First-principles data

Formula & Symmetry & Method & Result \\
\hline
Ca$_{5}$Ge$_{2}$As$_{6}$ & Pbam & r²SCAN & electrons per atom (filled shells, Ge 4s) 1.4; band centre from the Fermi level (filled shells, Ge 4s) -9.45 eV; electrons per atom (filled shells, Ge 4p) 2.5; electrons per atom (filled shells, As 4s) 1.7; band centre from the Fermi level (filled shells, As 4s) -10.39 eV; electrons per atom (filled shells, As 4p) 4.3 \\
ScCr$_{2}$HfS$_{6}$ & R3 & r²SCAN & electrons per atom (filled shells, Sc 3d) 1.6; electrons per atom (filled shells, Cr 3d) 4.7; band centre from the Fermi level (filled shells, Cr 3d) -2.93 eV; electrons per atom (filled shells, Hf 5d) 2.6; electrons per atom (filled shells, S 3p) 4.7; band centre from the Fermi level (filled shells, S 3p) -4.01 eV \\